crystal; space group; method; result
BiMnO(PO4); #14; HSE06 hybrid DFT; "calculated direct band gap 4.14 eV; calculated band gap with SOC 3.61 eV"
Co4Ag; R-3m; HSE06 hybrid DFT; calculated band gap 0.00 eV
CoTaSe4; #31; r²SCAN+rVV10; "Co 3d electron count per atom (filled states) 7.7; occupied Co 3d band center relative to the Fermi level -2.09 eV; Ta 5d electron count per atom (filled states) 3.8; Se 4p electron count per atom (filled states) 4.3; occupied Se 4p band center relative to the Fermi level -3.48 eV"
CaNi2As2; P-3m1; r2SCAN meta-GGA; "wavelength of the reflectance dip 400 nm; dip reflectivity R_dip 22 %"